Simulation summary

Task: estimate the r²SCAN+D3(BJ) result for CdI2-type TiTe2.
Answer: cell volume 81.00 Å³ and number of atoms in the cell 3

Task: estimate the DFT (PBE) result for TaRuCo2 [P4/mmm].
Answer: volume of the unit cell (4 atoms) 51.93 Å³

Task: estimate the DFT (PBE) result for VWCO [P3m1].
Answer: unit-cell volume (Z = 1) 46.88 Å³ and volume per atom 11.72 Å³

Task: estimate the DFT (PBEsol) result for BaAu3Si [I4mm].
Answer: volume of the conventional unit cell 218.5 Å³, number of formula units Z 2 and volume per atom 21.85 Å³

Task: estimate the DFT (r2SCAN) result for CrCoSi [Pnma].
Answer: unit cell volume (Z = 4) 143.5 Å³

Q: What does optB88-vdW give for Ga2AlSb3 [I-4m2]?
A: The unit cell volume is 367.3 Å³ and the number of atoms in the cell is 12.

Task: estimate the PET-MAD-S 1.6 (machine-learned potential) result for In4Al4N2AsP5 [Imm2].
Answer: conventional cell volume (32 atoms) 651.9 Å³

Task: estimate the r²SCAN+rVV10 result for Ba3SrBi3 [R3c].
Answer: volume of the unit cell (hexagonal axes, Z = 6) 1723 Å³